DFT results

At the r²SCAN level, N4 Ni1 Pu2 Sr1 [Cmcm] shows an energy above the convex hull of 0.0 meV/atom, an E_coh per atom of 5.13 eV/atom, a D(EF) of 0.36 per eV per atom, a bare electronic specific heat coefficient γ of 6.80 mJ/(mol K²), a D_calc of 9.90 g/cm^3 and a formation energy per atom including spin-orbit coupling of -1.170 eV/atom.